Calculated properties

According to r2SCAN+rVV10, C12H2AgCl2N4 [P2/c] has a G-modulus of 10.8 GPa, a Young modulus of 28.5 GPa, a Poisson's ratio (μ) of 0.32, a mass density of 2.41 g/cm³, a bulk modulus (K) of 24.3 GPa and a universal anisotropy index A^U of 1.3.
According to r2SCAN+rVV10 and r2SCAN, SiP2S6 [R3] has a Fröhlich coupling constant α for electrons of 0.632, an electron polaron stabilization energy of 27 meV, a polaron effective mass m*p (electron) of 0.50 m₀, a hole polaron coupling constant (Froehlich alpha) of 1.28, a hole polaron binding energy of 55 meV and an effective mass of the hole polaron of 2.1 m₀.